DFT results

magnesium molybdenum oxide (MgMo2O4) [Fd-3m, #227], temperature: 300, mass of: Mo, mass: 27.0 | Boltzmann equation in r2SCAN+U, with Mo's mass set to 27 | average phonon linewidth-to-frequency ratio at 300 K from the r2SCAN+U Boltzmann transport equation with the mass of one element modified: 0.45 % | interband tunnelling share of the lattice thermal conductivity at 300 K (Boltzmann equation, r²SCAN+U, modified mass for one element): 2.40 % | τ_4ph⁻¹/τ_tot⁻¹ of heat-carrying modes (300 K, BTE, r²SCAN+U, modified mass for one element): 12.0 % | κ-weighted median phonon MFP at 300 K with mass substitution on one element (Boltzmann transport, r2SCAN with Hubbard U): 84.0 nm